| Formula | Symmetry | Case | Functional | Harmonic heat capacity at 298 K by a learned potential [J/(mol K)] |
|---|---|---|---|---|
| SnRuSe | Pmn2₁, #31 | element: Sn | a learned potential, harmonic, at constant volume, on a structure that the potential relaxed and DFT didn't | 69.9 |